Calculated properties

time-dependent r2SCAN predicts that OsTc$_7$N$_4$ (space group P$\bar{3}$m1, trigonal) has a main peak of electron energy loss by TDDFT of 30.5 eV.